At the DFT-r2SCAN level, La2Co3RuSi4 in P-4m2, #115 shows an energy above hull of 6 meV/atom, a cohesive energy of 5.42 eV/atom, a states at Fermi level of 0.59 per eV per atom, an unenhanced Sommerfeld coefficient of 13.8 mJ/(mol K²) and a density of 6.67 g/cm³.
At the r2SCAN+rVV10 level, amorphous Si51Al27Ca22 oxide (remark: a learned potential made the glass) shows a vibrational entropy at 300 K of 1.85 k_B per atom and a zero-point energy of 93.1 meV/atom.
At the DFT-r2SCAN level, NiPd2Au in P4/mmm, #123 shows an energy above hull of 76 meV/atom, a cohesive energy of 4.06 eV/atom, a states at Fermi level of 0.74 per eV per atom, an unenhanced Sommerfeld coefficient of 6.96 mJ/(mol K²), a density of 13.24 g/cm³ and a formation energy with spin-orbit coupling of 0.003 eV/atom.
At the PBEsol+DMFT level, HfTi3MoS10 in P3m1, #156 shows an electronic heat capacity coefficient γ of 3.73 mJ/(mol K²).
At the DFT-r2SCAN level, Zr6Os7Ga16 in Fm-3m, #225 shows an energy above hull of 103 meV/atom, a cohesive energy of 5.10 eV/atom, a states at Fermi level of 0.41 per eV per atom, an unenhanced Sommerfeld coefficient of 27.8 mJ/(mol K²), a density of 10.54 g/cm³ and a formation energy with spin-orbit coupling of -0.391 eV/atom.
According to DFT-r2SCAN, Fr8Au5S in I-4, #82 has an energy above hull of 17 meV/atom, a states at Fermi level of 0.64 per eV per atom, an unenhanced Sommerfeld coefficient of 21.0 mJ/(mol K²), a density of 7.23 g/cm³ and a formation energy with spin-orbit coupling of -0.425 eV/atom.
At the DFT-r2SCAN level, LaNiP in P63/mmc shows an energy above hull of 0.0 meV/atom, a cohesive energy of 5.27 eV/atom, a states at Fermi level of 0.39 per eV per atom, an unenhanced Sommerfeld coefficient of 2.76 mJ/(mol K²) and a density of 6.61 g/cm³.
According to DFT-r2SCAN, Nd2Ni2Al in Immm has an energy above hull of 3 meV/atom, a states at Fermi level of 0.68 per eV per atom, an unenhanced Sommerfeld coefficient of 8.05 mJ/(mol K²) and a density of 7.18 g/cm³.
At the r2SCAN+rVV10 level, BaEuZnS3 in Cmcm, #63 shows an energy above hull of 46 meV/atom, a cohesive energy of 4.53 eV/atom, a states at Fermi level of 0.20 per eV per atom, an unenhanced Sommerfeld coefficient of 2.82 mJ/(mol K²) and a density of 4.95 g/cm³.
According to PET-OMAD-S (machine-learned potential), hcp silver (Ag) in P63/mmc, #194 has an entropy at 298.15 K of 41.67 J/(mol K). In the lab, Ag (native silver, Fm-3m) shows a standard entropy of 42.55 J/(mol K) (298 K).
At the DFT-r2SCAN level, Ca5Cu2Rh2O12 in P1 shows an energy above hull of 97 meV/atom, a cohesive energy of 4.94 eV/atom, a states at Fermi level of 0.09 per eV per atom, an unenhanced Sommerfeld coefficient of 4.6 mJ/(mol K²) and a density of 4.54 g/cm³.
At the PBEsol+DMFT level, CoNiAgCu in Pmm2 (+0.5% uniaxial strain along [001]) shows an electronic heat capacity coefficient γ of 100.40 mJ/(mol K²).